## tetragonal Ag₂BeGeS₄ [I4̄]
PBEsol, with HSE06's band energies results
relative contribution of acoustic modes to the resistivity of holes, to the nearest 5%: 5 %
momentum relaxation time τm for holes: 13 fs
hole mobility μh along the tetragonal, trigonal or hexagonal c axis: 22 cm²/Vs
full-matrix-element hole mobility along the axis where it is largest: 22 cm²/Vs
thermopower magnitude at a hole density of 10¹⁸ cm⁻³ from the same model: 570 μV/K
hole DOS effective mass from the HSE06 band structure: 1.96 m_0